At the SevenNet-l3i5 (machine-learned potential) level, GdRuO4 (space group P21/c, no. 14) (remark: not the ground state; without LO-TO splitting) shows an ω_max(Γ) of 650 cm⁻¹.

According to r²SCAN, LiNbO3-type ZnSnO3 (space group R3c) (at 600 K) has a κ_lat of 3.8 W/(m·K), a κL (isotopically pure) of 3.8 W/(m·K), a lattice thermal conductivity at a grain size of 100 nm of 2.9 W/(m·K), a thermal diffusivity of the lattice of 1.1 mm²/s, an isochoric heat capacity Cv of 3.43 MJ/(m³ K) and an anharmonic linewidth/frequency (heat-capacity-weighted, %) of 5.2.

According to r²SCAN, LaSc2Ni9 (space group P63/mmc, no. 194) has a magnitude of CQ(Sc) of 4.00 MHz and a position of the highest-frequency peak in the scandium NQR spectrum of 0.856 MHz.

According to r²SCAN, Ni5Ga (space group C2/m, no. 12) has a density of states at the Fermi level of 0.88 per eV per atom.

According to r²SCAN+rVV10, CsTlAgBr6 (space group C2, no. 5) has an electron DOS effective mass of 7.5 m_e, a CB effective density of states at room temperature of 5.1e+20 cm⁻³, a splitting between the lowest CB and the next like-spin CB of 0.94 eV, an effective hole mass of 23 m_e, a DOS effective mass m*_DOS (holes) of 9.7 m_e and a VB effective density of states at room temperature of 7.6e+20 cm⁻³.

At the SevenNet-l3i5 (machine-learned potential) level, HgSnSTe (space group R3m, no. 160) shows a frequency of the lowest Γ-point optical mode (negative values denote imaginary frequencies) of -57.70 cm⁻¹.

At the r²SCAN level, low carnegieite (NaAlSiO4) shows an elastic constant C11 of 102 GPa, an elastic constant C12 of 38.2 GPa, an elastic constant C13 of 33.9 GPa, an elastic constant C22 of 111 GPa, an elastic constant C23 of 43.9 GPa and an elastic constant C33 of 99.6 GPa.

According to r²SCAN with HSE06 band edges, the SiGe(110)–La2Ni3 interface (remark: this method failed its lab check) has an n-SBH of 0.90 eV and a p-SBH of 0.14 eV.

At the LDA level, NiC2N2SeS (space group Cm, no. 8) shows a largest single-site spin moment (m_max) of 1.234 Bohr magnetons.

According to r²SCAN, a dilute Se impurity in C54-titanium disilicide (remark: it replaces Si; with a chemical potential of 0.0 eV for the replaced atom) has an enthalpy of solution from the pure element of 0.12 eV.

At the r²SCAN level, the (010) surface plane of ZnInGaO4 (indium gallium zinc oxide) (space group Cmcm, no. 63) (terminated by a half-occupied layer of In2O4, with ZnGa beneath, from the bulk band edges) shows an E_vac − E_CBM of 5.27 eV.

According to r²SCAN+SOC, mobile holes (h⁺) in 1T-platinum disulfide (space group P-3m1, no. 164) (remark: The undoped crystal's own electrons and holes change the coefficient by 10 μV/K or more up to 10¹⁸ per cm³ at 600 K and up to 10¹⁹ at 900 K, and the second set's often at heavier doping and lower temperature too. Those values, of which some even have their sign reversed, hang on the gap, and on giving electrons and holes the same relaxation time. r2SCAN usually makes a gap too narrow. HSE06 gives these bands a gap of 1.30 eV) has a maximum S²σ/τ at room temperature of 25 ×10¹⁰ W/(m K² s), a maximum S²σ/τ at 600 K of 58 ×10¹⁰ W/(m K² s) and a maximum S²σ/τ at 900 K of 96 ×10¹⁰ W/(m K² s).

At the r²SCAN level, a neutral Rh monovacancy (V_Rh) (site 2 of 4) in kingstonite (Rh3S4) (42-atom cell) shows a N(E) within ~0.4 eV of EF of 0.355 states/eV per atom.

At the r²SCAN level, YCoGe (space group P4/nmm, no. 129) shows a magnetization M of 0.00 Bohr magnetons per atom.

At the r²SCAN level, Mg3ZrAu2 (space group Pmc21, no. 26) shows a density of 8.03 g/cc.

At the PBEsol level, LuMn2Sn2 (space group I4/mmm) (-3% biaxial strain in the (100) plane) (remark: not the ground state) shows an atomic volume of 19.8 Å^3/atom.